Computed values

1. ordered Sn0.25Ge0.75O2 in Immm, Va(Sn): r²SCAN with HSE06 band edges unpaired electrons (charge +3) 1, unpaired electrons (charge +1) 1, unpaired electrons (charge 0) 0.00, unpaired electrons (charge -2) 2, unpaired electrons (charge -3) 1
2. C3InN6Y in Cm: PBEsol volume 12.1 Å³/atom